Computed values

rMGGAC gives rhombohedral MgBe4SSe4 (R3m, no. 160) a theoretical bandgap energy of 3.0 eV.
DFT (r2SCAN) gives δ-yttrium dihydride an energy cost of H2 loss of 2.40 eV per molecule and a first-stage gravimetric H2 release capacity of 2.22 %.
r2SCAN+rVV10 predicts that orthorhombic HfPtZn2 (Cmcm, no. 63) (partner: MgO(001), face: (0 1 0)) has a W_adh with MgO(001) (DFT, r²SCAN+rVV10) of 0.68 J/m^2, a ratio of work of adhesion to work of cohesion for the interface with MgO(001) (DFT, r2SCAN+rVV10) of 0.23 and a γ_int with MgO(001) (r2SCAN+rVV10) of 2.07 J/m^2.
DFT (r2SCAN) gives orthorhombic PdPt5Ag2 (Immm, no. 71) (+1.6% [001] uniaxial strain, lateral dimensions fixed) a lowest zone-centre optic mode frequency (negative when imaginary) of 69.36 cm^-1.
DFT (r2SCAN) predicts that orthorhombic Ba3AlO4 (Pnma, no. 62) has an average on-site harmonic force constant for barium of 89 N/m, an average on-site harmonic force constant for aluminum of 459 N/m and an average on-site harmonic force constant for oxygen of 156 N/m.
DFT (r2SCAN) gives tetragonal Y16Si11Te (P-4, no. 81) a V/N of 25 Å^3/atom.
r2SCAN+U predicts that trigonal ZnSnVF6 (P-31c, no. 163) has a C11 of 114 GPa, a C12 of 71.9 GPa, a C13 of 62.9 GPa, a C33 of 73.3 GPa, a C44 of 30.2 GPa and a C15 of 8.0 GPa.
r2SCAN+rVV10 gives hexagonal Nb3Se4 (10-10)/A15 Nb3Au (100) a work of separation per unit area of 2.16 J/m^2, a closest atomic contact across the interface of 2.47 Å and a junction contact potential of -0.22 eV.